DFT results

We ran r2SCAN on monoclinic CuPdF4 (P21/c, monoclinic) and found that its energy above the convex hull is 57 meV/atom, its cohesive energy of the solid is 3.48 eV/atom and its mass per unit volume is 5.21 g/cm³.

We ran r2SCAN on Li2Ca2Si5O13 (P-1) and found that its energy above the convex hull is 5 meV/atom, its cohesive energy of the solid is 6.13 eV/atom and its mass per unit volume is 2.74 g/cm³.

We ran r2SCAN+rVV10 on CsSrBi (P4/nmm) and found that its energy above the convex hull is 0.0 meV/atom, its cohesive energy of the solid is 2.66 eV/atom, its mass per unit volume is 4.84 g/cm³ and its heat of formation with spin-orbit effects included is -0.893 eV/atom.

When orthorhombic Ca11AlAs9 (Iba2, orthorhombic) is calculated with r2SCAN, the energy above the convex hull is 0.0 meV/atom, the cohesive energy of the solid is 3.84 eV/atom and the mass per unit volume is 3.66 g/cm³.

We ran r2SCAN+rVV10 on Ba3As2S7 (C2/c) and found that its energy above the convex hull is 7 meV/atom, its cohesive energy of the solid is 4.27 eV/atom and its mass per unit volume is 3.83 g/cm³.

When monoclinic Na2Ca3US6 (C2/m, monoclinic) is calculated with r2SCAN, the energy above the convex hull is 17 meV/atom, the cohesive energy of the solid is 4.71 eV/atom, the mass per unit volume is 3.59 g/cm³ and the heat of formation with spin-orbit effects included is -2.073 eV/atom.

When MnSnF4 (I41md) is calculated with r2SCAN+U, the energy above the convex hull is 104 meV/atom, the mass per unit volume is 4.35 g/cm³ and the heat of formation with spin-orbit effects included is -2.576 eV/atom.

When orthorhombic NbON (Fdd2, orthorhombic) is calculated with r2SCAN, the energy above the convex hull is 71 meV/atom, the cohesive energy of the solid is 6.60 eV/atom and the mass per unit volume is 6.30 g/cm³.

When orthorhombic Na2GeOSe2 (Cmc21, orthorhombic) is calculated with r2SCAN, the energy above the convex hull is 19 meV/atom, the cohesive energy of the solid is 3.56 eV/atom and the mass per unit volume is 3.52 g/cm³.

We ran r2SCAN+U+rVV10 on PaVCl6 (C2/m) and found that its energy above the convex hull is 47 meV/atom, its mass per unit volume is 3.90 g/cm³ and its heat of formation with spin-orbit effects included is -1.938 eV/atom.

When orthorhombic CuSeO4 (Pnma, orthorhombic) is calculated with r2SCAN, the energy above the convex hull is 0.0 meV/atom, the cohesive energy of the solid is 3.66 eV/atom and the mass per unit volume is 4.61 g/cm³.

We ran r2SCAN+rVV10 on monoclinic K2CeMgSe4 (P2/m, monoclinic) and found that its energy above the convex hull is 22 meV/atom, its cohesive energy of the solid is 4.00 eV/atom and its mass per unit volume is 4.16 g/cm³.

When rhombohedral CuFe(PO4)2 (R3, rhombohedral) is calculated with r2SCAN+U, the energy above the convex hull is 89 meV/atom and the mass per unit volume is 3.64 g/cm³.

We ran r2SCAN+rVV10 on NpTe2Br2 (C2/m) and found that its energy above the convex hull is 113 meV/atom, its cohesive energy of the solid is 3.76 eV/atom, its mass per unit volume is 6.26 g/cm³ and its heat of formation with spin-orbit effects included is -1.158 eV/atom.

When triclinic C18H17FO2S (P-1, triclinic) is calculated with r2SCAN+rVV10, the energy above the convex hull is 199 meV/atom, the cohesive energy of the solid is 4.98 eV/atom and the mass per unit volume is 1.44 g/cm³.

When Y2I2Cl (C2/m) is calculated with r2SCAN+rVV10, the energy above the convex hull is 41 meV/atom, the cohesive energy of the solid is 4.18 eV/atom, the mass per unit volume is 4.55 g/cm³ and the heat of formation with spin-orbit effects included is -1.592 eV/atom.

We ran r2SCAN+rVV10 on orthorhombic Cu3NbTe2Se2 (Cmm2, orthorhombic) and found that its energy above the convex hull is 2 meV/atom, its cohesive energy of the solid is 4.15 eV/atom, its mass per unit volume is 6.05 g/cm³ and its heat of formation with spin-orbit effects included is -0.447 eV/atom.

When Na6MnTe4 (P63mc) is calculated with r2SCAN+rVV10, the energy above the convex hull is 6 meV/atom, the cohesive energy of the solid is 2.86 eV/atom, the mass per unit volume is 3.54 g/cm³ and the heat of formation with spin-orbit effects included is -1.012 eV/atom.

When orthorhombic NaNO2 (Imm2, orthorhombic) is calculated with r2SCAN, the energy above the convex hull is 29 meV/atom, the cohesive energy of the solid is 3.82 eV/atom and the mass per unit volume is 2.21 g/cm³. Experiment gives NaNO2 (Imm2) a density of 2.17 g/cm³ (orthorhombic, 273 K).

When Ba2CaAg2S4 (C2/m) is calculated with r2SCAN+rVV10, the energy above the convex hull is 29 meV/atom, the cohesive energy of the solid is 4.47 eV/atom and the mass per unit volume is 5.02 g/cm³.

When FeP4O11 (P-1) is calculated with r2SCAN+U, the energy above the convex hull is 0.0 meV/atom and the mass per unit volume is 2.90 g/cm³.

We ran r2SCAN+rVV10 on MgBr2 (P-3m1) and found that its energy above the convex hull is 0.0 meV/atom, its cohesive energy of the solid is 3.30 eV/atom and its mass per unit volume is 3.85 g/cm³. Measurements on MgBr2 (P-3m1) find a cohesive energy of 214 kcal/mol (298 K) and a density of 3.72 g/cm³ (trigonal).

When CaMg2AsN (P4/mmm) is calculated with r2SCAN, the energy above the convex hull is 92 meV/atom, the cohesive energy of the solid is 3.63 eV/atom and the mass per unit volume is 3.46 g/cm³.

We ran r2SCAN+rVV10 on triclinic C32H16I2N8Sn (P-1, triclinic) and found that its energy above the convex hull is 216 meV/atom, its cohesive energy of the solid is 5.53 eV/atom, its mass per unit volume is 2.15 g/cm³ and its heat of formation with spin-orbit effects included is 0.042 eV/atom.